DFT results

| Formula | Symmetry | Functional | Cell volume per atom [Å3/atom] |
|---|---|---|---|
| B2 IrAl | - | PBE0 | 13.3 |
| monoclinic Li3CrF6 | - | r2SCAN+U | 10.1 |
| CrCo2Pt9 | P4/mmm, no. 123 | DFT (r2SCAN) | 14.6 |
| Tl3MoO3F3 | R3, no. 146 | DFT (r2SCAN) | 18.4 |